DFT results

Al2InN8Sc3Y2 (Pmm2); PBE; unit cell volume (16 atoms) 190.1 Å³
Ba2LaNbO6 (R-3); WC; unit cell volume (hexagonal axes, 30 atoms) 479.2 Å³
Tl3Nd2ErSe6 (C2/m); r2SCAN+rVV10; unit cell volume (24 atoms) 709.2 Å³
silicon(IV) oxide (Cc); MACE-MPA-0+D3(BJ) (machine-learned potential); unit cell volume (24 atoms) 357.8 Å³
BaCa2Ge3La3Sn3 (C2); r2SCAN+D3(BJ); cell volume V 707.1 Å³; number of atoms in the cell 24
Be2SeTe (P-4m2); SG4; cell volume V 77.06 Å³; number of formula units Z 1; volume per atom 19.27 Å³
B2Cr2Pt (Immm); r2SCAN (remark: not the ground state; doubtful); volume of the unit cell 100.6 Å³; number of formula units Z 2
GaN3Sc2 (P4/mmm); PET-MAD-S 1.6 (machine-learned potential); unit-cell volume (12 atoms) 129.2 Å³
Mo7Ta (C2/m); RPBE; unit cell volume 261.3 Å³; number of formula units Z 2
La2NPSe4 (Cmme); r2SCAN+rVV10; unit cell volume 749.1 Å³; number of formula units Z 4
BCaFeN (P4/nmm); r2SCAN; unit cell volume (8 atoms) 96.88 Å³
Ni (P63/mmc); LDA; volume of the unit cell 40.17 Å³; number of atoms in the cell 4; volume per atom 10.04 Å³
Pb3S7Zr2 (I4/mmm); PET-OMat-S (machine-learned potential); volume of the unit cell (24 atoms) 613.2 Å³
BrI3Tl4 (P2/c); r2SCAN+rVV10; unit-cell volume 648.3 Å³; number of atoms in the cell 16
SSeSn2 (P4/mmm); PBEsol; unit cell volume 99.79 Å³; number of atoms in the cell 4; volume per atom 24.95 Å³
At2Zn (P63mc); r2SCAN+rVV10; cell volume (Z = 2) 209.0 Å³
Ag2CuPt3 (P-3m1); EAM (force field); unit cell volume (Z = 1) 87.54 Å³
HfO4W (C2/m); MACE-MPA-0 (machine-learned potential) (remark: doubtful: it relaxed to a cell whose proportions differ from the given one's by over 8%); conventional cell volume (24 atoms) 335.6 Å³; volume per atom 13.98 Å³
ScTiCu4Al2 (P4/mmm); SOGGA11; unit-cell volume 120.5 Å³; number of atoms in the cell 8
HfO6Te2 (P21/c); PBE; volume of the conventional unit cell (18 atoms) 344.7 Å³; volume per atom 19.15 Å³
InNi2Sb3 (P1); r2SCAN+rVV10; volume of the unit cell 1779 Å³; number of atoms in the cell 78
AgZn5 (F-43m); PBEsol; unit cell volume (Z = 4) 348.6 Å³
Mg2Cd3ZnO6 (P2/m); PBEsol; cell volume 141.8 Å³; number of formula units Z 1
CdCl6IrRb (P312); TM; unit-cell volume (Z = 1) 263.5 Å³